Calculated properties

monoclinic CaHfSiO5 (space group C2/c), point defect Lu_Ca, Lu doping level: 16.7%
functional: HSE06 hybrid DFT
theoretical widest gap near the Fermi level: 6.468 eV
theoretical gap between filled and empty levels: 0.000 eV

tetragonal BaBiO2I (space group I4mm), sheared by +4.5% between the [100] and [001] axes
functional: DFT (PBEsol)
energy relative to the unstrained cell: 2.304 meV/atom
shear stress: 0.696 GPa

tetragonal PdS (palladium monosulfide) (space group P4_2/mmc), (101)-oriented surface
functional: r2SCAN meta-GGA
surface ionization energy: 5.70 eV

Sr2RhHfO6 (space group C2/m)
functional: HSE06 hybrid DFT
theoretical least direct gap: 1.49 eV

Nd3IrO7 (space group Pm)
functional: r2SCAN meta-GGA
remark: 4f levels left out
energy above hull: 10 meV/atom
density: 7.90 g/cm³
net moment without 4f moments: 0.00 μB per formula unit
formation energy with spin-orbit coupling: -2.804 eV/atom

Hf2CrPt9 (space group P4/mmm)
functional: r2SCAN meta-GGA
nearest neighbours (Hf–Pt): 2.78 Å
nearest neighbours (Cr–Pt): 2.79 Å
nearest neighbours (Pt–Pt): 2.79 Å

NaB3O5 (space group Pna21)
functional: r2SCAN meta-GGA
energy above hull: 5 meV/atom
cohesive energy: 6.31 eV/atom
density: 2.57 g/cm³
measured: (Na2O)0.25(B2O3)0.75 (alloy, amorphous): density = 2.266 g/cm³ (annealed glass, batch composition, Archimedes in kerosene)

wurtzite aluminium nitride, Li_Al–Mg_Al complex
functional: r2SCAN meta-GGA
binding energy (positive if they attract) (Li_Al(+1) + Mg_Al(0) → Li_Al–Mg_Al(+1)): 0.11 eV
binding energy (positive if they attract) (Li_Al(0) + Mg_Al(0) → Li_Al–Mg_Al(0)): 0.38 eV
binding energy (positive if they attract) (Li_Al(0) + Mg_Al(-1) → Li_Al–Mg_Al(-1)): 0.18 eV
binding energy (positive if they attract) (Li_Al(-1) + Mg_Al(-1) → Li_Al–Mg_Al(-2)): -0.32 eV
binding energy (positive if they attract) (Li_Al(-2) + Mg_Al(-1) → Li_Al–Mg_Al(-3)): -1.18 eV

monoclinic Zr2NiPtSn2 (space group Pm)
functional: r2SCAN meta-GGA
energy above hull: 16 meV/atom
cohesive energy: 5.64 eV/atom
density: 9.14 g/cm³
formation energy with spin-orbit coupling: -0.936 eV/atom

monoclinic Mg2Pd3Cu2 (space group C2/m)
functional: r2SCAN meta-GGA
states at the Fermi level per eV per atom of its element (Pd 4d): 0.23
states at the Fermi level per eV per atom of its element (Cu 3d): 0.11

CrB-type vanadium monoboride (space group Cmcm)
functional: r2SCAN+rVV10, for its lowest face
surface energy: 3.81 J/m²
work function: 4.73 eV

silver(001) on C-terminated molybdenum monocarbide (0001)
functional: r2SCAN+rVV10
work of separation: 2.74 J/m²
work of adhesion (at most twice the metal's surface energy): 2.59 J/m²
contact angle: 0 degrees
spacing: 1.68 Å